Computed values

[DFT-PBEsol] Cu1 Fe1 Ga2 (space group P4/mmm, no. 123): unit cell volume = 49.75 Å³, number of formula units Z = 1
[DFT-r2SCAN] PdAsS (space group Pca21): volume of the conventional unit cell = 215.0 Å³, number of formula units Z = 4, volume per atom = 17.92 Å³
[SCAN+rVV10] Cd1 S3 Sn2 (space group I4/mmm, no. 139): volume of the unit cell (12 atoms) = 280.8 Å³
[DFT-r2SCAN] Na2 O4 Te1 (space group Imma, no. 74): unit cell volume (28 atoms) = 387.5 Å³
[DFT-PBEsol] Ga1 Ge1 Mn2 (space group Fm-3m, no. 225): unit cell volume = 194.3 Å³, number of formula units Z = 4
[DFT-PBEsol] Ag1 W6 (space group C2/m, no. 12): unit cell volume (14 atoms) = 221.5 Å³
[vdW-DF-cx] Rh2 Sr1 Zn1 (space group R-3m, no. 166): cell volume V (hexagonal axes, 12 atoms) = 258.0 Å³
[r2SCAN+rVV10] Ag1 Pd1 Ti2 (space group Fm-3m, no. 225): volume of the unit cell (16 atoms) = 263.1 Å³